Simulation summary

| compound | symmetry | functional | remark | net magnetic moment [μB per formula unit] |
|---|---|---|---|---|
| KMgAsO4 | R-3, rhombohedral | r2SCAN | - | 0.00 |
| cobalt(II) metaphosphate | P-31m, trigonal | optPBE-vdW | not the ground state | 3.00 |
| CaCu12 | I4/mmm | r2SCAN | - | 0.00 |
| AgCuFe2O4 | P-6m2, hexagonal | r2SCAN+U | - | 0.00 |
| TlAuCl2 | I4/mcm, tetragonal | r2SCAN | - | 0.00 |
| dicobalt germanide | Pnma, orthorhombic | revPBE | - | 1.33 |
| Mn9Fe4Ga11 | Cmmm, orthorhombic | r2SCAN | - | 3.69 |
| BaSr3Hf4O12 | P4/mmm, tetragonal | HSE06 | - | 0.00 |
| colquiriite-type LiCaCrF6 | - | r2SCAN+U | - | 3.00 |
| BiCuO3 | Fd-3m, cubic | r2SCAN+U | - | 0.00 |
| coldwellite (Pd3Ag2S) | - | r2SCAN | - | 0.00 |
| L10 NiPt | P4/mmm | PBE | doubtful | 1.06 |
| Be2BrF3 | Ima2, orthorhombic | r2SCAN | - | 0.00 |
| VWS3Se | P3m1 | LDA | - | 0.5 |
| MgGa2N2 | R-3m, rhombohedral | PBE0 | - | 0.00 |
| Cd(NH3)2Br2 | Cmcm, orthorhombic | r2SCAN+rVV10 | - | 0.00 |
| Li2NiAlO4 | Imma, orthorhombic | r2SCAN+U | - | 1.54 |
| Mg2Cd3TeS4 | Cm, monoclinic | r2SCAN | - | 0.00 |
| La2O2(SO4) | C2/c | r2SCAN | - | 0.00 |
| Gd5NiPb3 | P63/mcm, hexagonal | r2SCAN | - | 0.00 |
| Sr2IrNiO6 | I4/m, tetragonal | PBE+U | - | 0.00 |
| Ni25Si9 | P-3, trigonal | r2SCAN | - | 0.00 |
| manganese(II) chromate | Cmcm, orthorhombic | r2SCAN+U | - | 5.00 |
| CaSnO3 | R-3 | r2SCANh | - | 0.00 |
| TlMnAsI6 | P312, trigonal | PBEsol | other calculations of this phase find no net moment | 5.00 |
| CaAl3 | Cmcm, orthorhombic | r2SCAN | - | 0.00 |
| Rb3ScBr6 | P-31c, trigonal | PBE | - | 0.00 |
| (SeCl3)(SO3Cl) | R-3, rhombohedral | r2SCAN+D4 | - | 0.00 |
| Zn2SbMn3O8 | R-3m, rhombohedral | rev-vdW-DF2 | not the ground state | 13.90 |
| K2TeF7 | C2/c | r2SCAN | - | 0.00 |
| Sc3MgAg | Cmcm, orthorhombic | r2SCAN | - | 1.59 |
| Co3Ni3Pt2 | R-3m, rhombohedral | PBE | - | 8.35 |